At the DFT (r2SCAN) level, Hf₃Ni₄As₄ (space group Pm) shows a cell volume V (11 atoms) of 173.7 Å³ and a volume per atom of 15.79 Å³.
According to DFT (r2SCAN), Be₄UN₄ (space group I4/m) has a cell volume V of 152.5 Å³ and a number of formula units Z of 2.
At the PBE+D3(BJ) level, AlB₇As₈ (space group Imm2) shows a cell volume V (Z = 2) of 591.4 Å³.
At the r2SCAN+rVV10 level, CuNb₂S₄ (space group P3m1) shows a cell volume V of 124.2 Å³ and a number of atoms in the cell of 7.
According to DFT (r2SCAN), YGaF₆ (space group Fm3̄m) has a cell volume V of 533.7 Å³ and a number of formula units Z of 4.
At the hybrid DFT (HSE06) level, Heusler AuAgZn₂ shows a cell volume V of 253.1 Å³, a number of atoms in the cell of 16 and a volume per atom of 15.82 Å³.
At the DFT (PBEsol) level, Mg2Cd2HgS5 (space group R3m) shows a cell volume V (hexagonal axes, 30 atoms) of 720.8 Å³ and a volume per atom of 24.03 Å³.
According to DFT (PBEsol), In₆AlP₂Sb₅ (space group R3m) has a cell volume V (hexagonal axes) of 1304 Å³, a number of atoms in the cell of 42 and a volume per atom of 31.04 Å³.